Computed values

[r2SCAN with HSE06's shift] a-Ge₂₇Sb₃₄Se₃₉ (remark: a learned potential made the glass; this method failed a lab check: Tauc gap, between like materials): calculated Tauc gap = 0.517 eV